orthorhombic MgPd$_2$In$_3$ in Cmcm was studied in r²SCAN, where its magnetic moment equals 0.00 μB/formula unit. tetragonal NiGaAlO$_4$ in P4$_1$22 was studied in r²SCAN, where its total spin moment equals 0.00 μB/formula unit. Within HSEsol, tetragonal LiBa$_2$Sr$_2$AlMo$_2$O$_{12}$ in I4$_1$/amd is found to have a total spin moment per formula unit of 0.00 μB. Within BEEF-vdW, rhombohedral Mn$_2$FeV$_3$O$_8$ in R3m is found to have a net magnetic moment of 1.00 μB per formula unit. Within r²SCAN, tetragonal RaSr$_2$Ca in P4/mmm is found to have a magnetic moment of 0.00 μB per formula unit. Within HSE, hexagonal Ra$_4$ZrTi$_2$SnO$_{12}$ in P6$_3$mc is found to have a magnetic moment of 0.00 μB/formula unit. Within GGA-PBEsol, CuNi in P4/mmm is found to have a magnetic moment of 0.46 μB/formula unit. Within r²SCAN+rVV10, orthorhombic LaSc$_2$O$_4$ in Cmcm is found to have a magnetic moment per formula unit of 0.00 μB. orthorhombic ZnHfO$_3$ in Pca2$_1$ was studied in r²SCAN, where its magnetic moment per formula unit equals 0.00 μB. Nb$_4$SiC$_3$ MAX phase was studied in r²SCAN, where its total spin moment equals 0.00 μB/formula unit. Within GGA-PBEsol, tetragonal TaCo$_2$Al in P4/mmm is found to have a magnetic moment of 1.45 μB per formula unit. Within r²SCAN+U, Cs2LiCr3F12 in R-3m (remark: the magnetic order is undecided) is found to have a total spin moment per formula unit of 9.0 μB. Within GGA-PBEsol, YIrH3 in Pm-3m is found to have a total spin moment of 0.00 μB/formula unit. Within r²SCAN+rVV10, orthorhombic ScRhP in Pnma is found to have a net magnetic moment of 0.00 μB/formula unit. Within r²SCAN+rVV10, Mo3ReS4Se4 in P3m1 (remark: another spin order may be lower) is found to have a magnetic moment per formula unit of 0.81 μB. Within r²SCAN+U, monoclinic SrBi$_4$Fe$_4$TiO$_{15}$ in Cm is found to have a total magnetic moment per formula unit of 0.00 μB.